First-principles data

According to GGA-PBEsol, hexagonal Ni1 Y1 (space group No. 194) has a unit cell volume (4 atoms) of 79.99 Å³ and a volume per atom of 20.00 Å³.
According to r2SCAN meta-GGA, tetragonal Ca2 Ge2 Mg1 (space group No. 127) has a unit cell volume (Z = 2) of 240.4 Å³.
At the SevenNet-0 (machine-learned potential) level, HfSnO4 (space group Cmmm) shows a unit cell volume (12 atoms) of 151.8 Å³ and a volume per atom of 12.65 Å³.
According to GGA-PBE, tetragonal Ge1 Ru1 Ta1 (space group No. 129) has a unit cell volume of 97.35 Å³, a number of formula units Z of 2 and a volume per atom of 16.22 Å³.
At the r2SCAN meta-GGA level, orthorhombic Cl1 F3 W1 (space group No. 71) shows a unit cell volume (Z = 4) of 349.8 Å³ and a volume per atom of 17.49 Å³.
According to rev-vdW-DF2, orthorhombic silicon sesquioxide (Si2O3) (space group No. 63) has a unit cell volume (Z = 4) of 215.5 Å³.
According to r2SCAN meta-GGA, CaMgRhH6 (space group F-43m) has a unit cell volume of 328.7 Å³ and a number of formula units Z of 4.
According to GGA-PBEsol, orthorhombic Ge1 Pt1 Zr1 (space group No. 62) has a unit cell volume (12 atoms) of 201.4 Å³.